At the r2SCAN level, a self-trapped electron in BeAs2 (C2/c, no. 15) (remark: no self-trapped carrier was found) shows a polaron self-trapping energy of 0.00 eV.

At the r2SCAN level, Y2Mg3In4 (Cmce, no. 64) shows a R(450 nm) of 59 %, a R(550 nm) of 60 %, a R(633 nm) of 61 % and a R(650 nm) of 62 %.